Calculated properties

DFT (r2SCAN) run on YVB4 [Pbam] finished: N(EF) = 0.18 per eV per atom
DFT (r2SCAN) run on Zr6Rh5Pd [Immm] finished: N(EF) = 0.80 per eV per atom
DFT (r2SCAN) run on K2Al(IO3)6 [R-3] finished: N(EF) = 0.28 per eV per atom
DFT (r2SCAN) run on CaFeCuC [P4/nmm] finished: N(EF) = 0.48 per eV per atom
r2SCAN+rVV10 run on CsLuCuTe3 [P21/m] finished: N(EF) = 0.40 per eV per atom
DFT (r2SCAN) run on Ca2IrO4 [P-62m] finished: N(EF) = 0.18 per eV per atom
DFT (r2SCAN) run on MgCo4Zn8 [I4/mmm] finished: N(EF) = 0.29 per eV per atom
r2SCAN+rVV10 run on LiBiSn2Se4 [P2/m] finished: N(EF) = 0.031 per eV per atom
DFT (r2SCAN) run on AgCuS4 [P2/c] finished: N(EF) = 0.047 per eV per atom
DFT (r2SCAN) run on Ba3Cu2Ge4 [C2/m] finished: N(EF) = 0.65 per eV per atom
DFT (r2SCAN) run on Zr2Pd3Au4 [C2/m] finished: N(EF) = 0.34 per eV per atom
DFT (r2SCAN) run on Sc2Ni3Si2 [Pbam] finished: N(EF) = 0.30 per eV per atom
r2SCAN+rVV10 run on NiPd3Te8 [C2/m] finished: N(EF) = 0.48 per eV per atom
DFT (r2SCAN) run on Y2Au3Al [Fmmm] finished: N(EF) = 0.62 per eV per atom
DFT (r2SCAN) run on Ba3Pt2InO9 [P63/mmc] finished: N(EF) = 0.52 per eV per atom
DFT (r2SCAN) run on Sr2AgAl7 [P-4m2] finished: N(EF) = 0.25 per eV per atom
DFT (r2SCAN) run on CrMnPd14 [P4/mmm] finished: N(EF) = 1.17 per eV per atom
DFT (r2SCAN) run on LaCo2Sn2 [P4/nmm] finished: N(EF) = 0.63 per eV per atom
DFT (r2SCAN) run on HfFe3Zn9 [C2/m] finished: N(EF) = 0.38 per eV per atom
r2SCAN+rVV10 run on Rb4AuBr7 [C2/m] finished: N(EF) = 0.063 per eV per atom
DFT (r2SCAN) run on Y3AuGe3 [C2/m] finished: N(EF) = 0.30 per eV per atom
DFT (r2SCAN) run on SmZnTl [P63/mmc] finished: N(EF) = 0.42 per eV per atom
DFT (r2SCAN) run on Ag6In2Sn [P-1] finished: N(EF) = 0.25 per eV per atom
DFT (r2SCAN) run on NbPd5As [P4/mmm] finished: N(EF) = 0.64 per eV per atom
DFT (r2SCAN) run on Mg2RhBi [P4/mmm] finished: N(EF) = 0.35 per eV per atom
DFT (r2SCAN) run on Sc3NiAg [Fmmm] finished: N(EF) = 0.82 per eV per atom
DFT (r2SCAN) run on Sr6CaH12 [R-3] finished: N(EF) = 0.22 per eV per atom
DFT (r2SCAN) run on SrAu5Al [I-4m2] finished: N(EF) = 0.31 per eV per atom
DFT (r2SCAN) run on La2PtCu [P21/m] finished: N(EF) = 0.94 per eV per atom
DFT (r2SCAN) run on In [Cmce] finished: N(EF) = 0.22 per eV per atom
DFT (r2SCAN) run on YTaN2 [P63/mmc] finished: N(EF) = 0.023 per eV per atom
DFT (r2SCAN) run on Ti8NiRh3 [P4/mmm] finished: N(EF) = 0.47 per eV per atom